Calculated properties

With r2SCAN, we obtain for PdTe5 (palladium telluride) (P2/m) a magnetic moment of 0.00 μB per formula unit. Calculations on Ru2VIn (Fm-3m) with HSE06 yield a magnetic moment of 0.00 μB per formula unit. With r2SCAN+rVV10, we obtain for Ba2Hf2Se5S (P21/m) a magnetic moment of 0.00 μB per formula unit. With PBE0, we obtain for alpha-gallium oxide hydroxide a magnetic moment of 0.00 μB per formula unit.